## Ta3VMn4Co8 [Pm-3m], +1.5% biaxial strain in the (111) plane
r2SCAN meta-GGA results
total magnetic moment per atom: 1.50 μ_B/atom

## SrCaNi10 [Pmmm]
r2SCAN meta-GGA results
total magnetic moment per atom: 0.43 μ_B/atom